We ran PET-OMat-S (machine-learned potential) on CoNi2CuSn4 in P3m1 (remark: without LO-TO splitting) and found that its maximum zone-center phonon frequency (no LO-TO splitting) is 236 cm⁻¹.
When Mg4ZnSe5 in P21 is calculated with r²SCAN, the clamped-ion permittivity ε_∞ computed with the r2SCAN functional is 4.57.
When NiMnPdS4 in Imma is calculated with r²SCAN, the Ni local moment is -0.45 Bohr magnetons, the Mn local moment is 2.99 Bohr magnetons and the Pd local moment is -0.07 Bohr magnetons.
When MgAlCrS4 (magnesium aluminum chromium sulfide) in Imma, #74 is calculated with r²SCAN+rVV10 (remark: with most of the surface rearranged), the degree of elongation of the equilibrium particle shape is 1.01, the flatness of the Wulff construction is 1.041, the Wulff area ratio A_{hkl}/A_total for the dominant form is 39 %, the area-weighted mean surface energy from the Wulff construction is 0.88 J m⁻² and the formation energy of a 5 nm nanoparticle is -1.190 eV atom⁻¹.
We ran a fit to the RPA's screening (on r²SCAN's bands) on pyrochlore neodymium stannate and found that its inverse screening length μ is 1.40 Å⁻¹.
When a random alloy of Pb0.111Mg0.889Se in Fm-3m is calculated with r²SCAN+rVV10, the ΔH_f is -1.35 eV atom⁻¹.
When Dy2CuS2O14Te2 in P-1, #2 (for T = 300 K) is calculated with r²SCAN, the frequency at 50% cumulative lattice thermal conductivity is 45 cm⁻¹ and the frequency at 90% cumulative lattice thermal conductivity is 194 cm⁻¹.
When an Ag vacancy in silver sulphite (Ag2SO3) in P21/c, #14 (Wyckoff site 4e at 0.07, 0.02, 0.2, growth conditions giving the lowest defect formation energy) is calculated with r²SCAN with HSE06 band edges (remark: further charges may be stable), the energy of formation for net charge 0 with the electron chemical potential at the VBM is 0.89 eV and the energy of formation for net charge -1 with the electron chemical potential at the VBM is 1.56 eV.